Simulation summary

crystal	symmetry	theory	plasma frequency [eV]	rms Fermi velocity [×10⁵ m/s]	resistivity times mean free path [×10⁻¹⁶ Ω m²]	lowest plasma frequency [eV]	highest plasma frequency [eV]	resistivity times mean free path along best axis [×10⁻¹⁶ Ω m²]
ScFeIr	Imma	r²SCAN	4.05	4.28	13.5	3.91	4.28	11.3
hexagonal GaMgLi$_{4}$	P6/mmm, #191	r²SCAN	5.23	7.21	13.7	4.74	5.46	12.7
tetragonal Ir$_{5}$La$_{2}$P$_{2}$	P4/mmm, #123	r²SCAN	3.31	5.26	25.1	1.94	3.81	19.1
hexagonal MnTiGe	P-62m, #189	r²SCAN	2.19	2.82	32.1	1.55	3.10	17.6